DFT results

BEEF-vdW predicts that cubic SrFeO3 (Pm-3m) has a total magnetic moment per formula unit of 3.56 Bohr magnetons. r2SCAN predicts that Ba6IrMn5O18 (P3m1) (remark: another spin order may be lower) has a total magnetic moment of 19.53 μB/formula unit. r2SCAN predicts that ZrMnP (Pnma) (remark: the magnetic order is undecided) has a magnetic moment of 2.10 μB/formula unit. r2SCAN gives Mg6ZnBe5Si6O24 (P1) a total magnetic moment per formula unit of 0.00 μB. r2SCAN+rVV10 gives VP2O7 (Fdd2) a magnetic moment of 0.00 μB/formula unit. r2SCAN predicts that BaCu(SO4)2 (P-1) has a total magnetic moment of 0.00 μB/formula unit. PBE+U predicts that LiNiVO4 (Cmcm) (remark: other calculations of this phase find no net moment) has a total spin moment per formula unit of 2.00 μB. r2SCAN gives Bi2CuO4 (P4/ncc) a net magnetic moment of 0.00 μB per formula unit. r2SCANh gives Mg4HfTi5O16 (Cm) a total spin moment of 0.00 μB/formula unit. r2SCAN gives TbNbRu2 (Fm-3m) (remark: 4f moments left out) a total magnetic moment per formula unit of 0.00 μB. r2SCAN gives TlMg7ScSi7F48 (P1) a total magnetic moment of 0.00 μB/formula unit. r2SCAN predicts that Ni5Te (P-62m) has a magnetic moment of 0.00 μB per formula unit. PBE predicts that MgTi10H8 (Immm) has a total magnetic moment per formula unit of 0.00 μB. r2SCAN predicts that ScCu2Zn2Ga (Cmmm) has a magnetic moment of 0.00 μB/formula unit. r2SCAN gives Ir2GeSi (Pmc21) a total magnetic moment of 0.00 μB/formula unit. r2SCAN+U gives MgNiP2O7 (P-1) a net moment of 0.00 μB/formula unit. r2SCAN predicts that Ba6V3SbO16 (R3m) has a net magnetic moment of 0.00 μB per formula unit. PBE+U gives Gd3YO6 (R-3) a total spin moment of 0.00 μB/formula unit. HSE06+D3 predicts that PtRuP8F24 (C2) has a magnetic moment per formula unit of 0.00 μB. r2SCAN predicts that Tl3NbO4 (P63) has a total magnetic moment per formula unit of 0.00 μB. rev-vdW-DF2 predicts that Hf2VSe6 (C2/m) has a magnetic moment of 1.15 μB per formula unit. r2SCAN gives Cs7RbMg4(SeO4)8·24H2O (P1) a total spin moment per formula unit of 0.00 μB. r2SCAN+rVV10 gives Y2ONF (P-3m1) a total magnetic moment per formula unit of 0.00 μB. r2SCAN gives YZrONS (P-3m1) a total spin moment of 0.00 μB/formula unit.